revPBE gives BaMnO3 in P63mc a unit-cell volume of 143.7 Å³ and a number of atoms in the cell of 10.
r2SCAN+rVV10 gives monoclinic SrMg₂I₆ in C2/m, no. 12 a unit-cell volume (18 atoms) of 688.3 Å³ and a volume per atom of 38.24 Å³.